DFT results

At the r2SCAN with spin–orbit coupling level, hole transport in Nd1 S2 Tl1 (#166) shows a S at carrier concentration 1e+18 cm⁻³ and T = 600 K of 459 μV/K, a S at carrier concentration 1e+19 cm⁻³ and T = 600 K of 266 μV/K and a S at carrier concentration 1e+20 cm⁻³ and T = 600 K of 106 μV/K.
According to r2SCAN+rVV10, ordered La$_{2}$SbTe$_{0.5}$S$_{0.5}$ (#74) has a tellurium electric field gradient (V$_{zz}$) of 3.23 ×10²¹ V/m², an EFG asymmetry (Te) of 0.42, a sulfur electric field gradient (V$_{zz}$) of 0.78 ×10²¹ V/m², an EFG asymmetry (S) of 0.29, a S NQCC (absolute value) of 1.32 MHz and a highest NQR transition frequency for S of 0.667 MHz.